Calculated properties

When ScRh(BO₃)₂ in R3̄, #148 (temperature: 300) is calculated with DFT-HSE06, the HSE06 BTE lattice thermal conductivity κ_L in the best-conducting direction at 300 K is 31.31 W m-1 K-1, the isotropic average of κ_l at 300 K in the absence of isotopic disorder (HSE06 Boltzmann transport calculation) is 28.11 W m-1 K-1, the relative contribution of four-phonon processes to the scattering of heat-carrying modes at 300 K, from the Boltzmann transport equation with HSE06 is 2.9 %, the phonon mean free path at 50% cumulative lattice thermal conductivity at 300 K (BTE, HSE06) is 73.2 nm, the κ_L along a at 300 K (HSE06, BTE) is 31.31 W m-1 K-1 and the κ_ph,b (300 K, HSE06 BTE) is 31.31 W m-1 K-1.

When Cu2HgGeTe2Se2 in C2 is calculated with r2SCAN+rVV10, the partial DOS of Se 4p states at E_F per eV and Se atom is 0.011.

When the (10-11) surface of Li2BaCd2Ge2 in R-3m (7.8 Å film) is calculated with DFT-HSE06, the calculated smallest direct gap is 0.599 eV.

When LaBiO₂Te in I4mm, #107 is calculated with DFT-HSE06, the calculated smallest direct gap is 1.820 eV and the hole conductivity effective mass (directional harmonic mean) is 0.530 m0.

We ran DFT-PBEsol on the rubidium mercury indium telluride RbHg₂InTe₄ in I222, #23 and found that its lowest q = 0 optical phonon frequency ν_opt (minus sign if imaginary) is 20.26 cm-1.

When the V_Si-Zr_Si complex in alpha-quartz silica is calculated with DFT-HSE06 (remark: a lower state of Zr_Si–v_Si(+1) may be missing; Zr_Si–v_Si can rearrange into a lower defect; shallow levels aren't counted), the most positive stable net charge is 1 e.

We ran DFT-r2SCAN on intermetallic Ru₂RhPt₆ in C2/m, #12 and found that its average partial charge on ruthenium by Bader partitioning is 0.35 e, its average partial charge on rhodium by Bader partitioning is 0.10 e and its average partial charge on platinum by Bader partitioning is -0.13 e.

When the scandium indium gallium nitride Sc₂In₂GaN₅ in R3m, #160 is calculated with TASK, the average electron effective mass is 0.44 m0.